| compound | symmetry | theory | result |
|---|---|---|---|
| tetragonal TlNdMo$_2$O$_8$ | #126 | r2SCAN meta-GGA | isochoric heat capacity (50 K) 66 J/(mol K); isochoric heat capacity (100 K) 127 J/(mol K); isochoric heat capacity (200 K) 196 J/(mol K); isochoric heat capacity (298 K) 230 J/(mol K); isochoric heat capacity (600 K) 275 J/(mol K); isochoric heat capacity (1000 K) 289 J/(mol K) |
| IrCo3Ni | Imm2 | PBEsol+DMFT | electronic heat capacity coefficient γ 52.40 mJ/(mol K²) |